First-principles data

HfIr$_2$ (space group I4$_1$/amd)
functional: r²SCAN
heat of formation: -0.92 eV per atom

CaBi$_2$NbO$_6$ (space group R3)
functional: HSE06
remark: doubtful: it includes the strain energy of another functional's geometry
heat of formation: -1.98 eV per atom